DFT results

Calculations on Bi₄SeS₂ in R3̄m with rev-vdW-DF2 yield a conventional cell volume (hexagonal axes, Z = 3) of 611.7 Å³.
Calculations on BaPbCa₂Te₄ in P4/mmm with r²SCAN yield a conventional cell volume (Z = 1) of 291.6 Å³.
With LDA, we obtain for In₂AlGaP₂Sb₂ in Pm a conventional cell volume of 209.9 Å³ and a number of formula units Z of 1.
Calculations on Fe₂Pt₅Ni₃ in C2/m with MACE-MPA-0 (machine-learned potential) yield a conventional cell volume of 274.5 Å³ and a number of atoms in the cell of 20.
Calculations on zircon-type NdPO₄ with r²SCAN yield a conventional cell volume (24 atoms) of 314.9 Å³.
Calculations on GaFe in Pm3̄m with MACE-MPA-0 (machine-learned potential) yield a conventional cell volume (Z = 1) of 24.98 Å³.
Calculations on Ba4BiSb in I4mm with PET-OMat-S (machine-learned potential) yield a conventional cell volume of 545.0 Å³ and a number of formula units Z of 2.
Calculations on GaAlAsP in R3m with r2SCAN+rVV10 yield a conventional cell volume (hexagonal axes, 12 atoms) of 257.2 Å³ and a volume per atom of 21.43 Å³.